niobium molybdenum germanide Nb$_{4}$MoGe$_{3}$ [I4/mcm]; r²SCAN; M$_{tot}$: 0.00 μB per formula unit